Formula; Symmetry; Functional; Specific surface energy [J/m²]
WSi(211) slab; P213, #198; DFT-r2SCAN; 2.63